DFT results

Q: What does PBE give for Cd1 Hg1 S2 in No. 123?
A: The unit cell volume is 84.67 Å³ and the number of formula units Z is 1.

Task: estimate the vdW-DF-cx result for pyrope (Mg$_3$Al$_2$Si$_3$O$_{12}$).
Answer: volume of the unit cell 1520 Å³ and number of atoms in the cell 160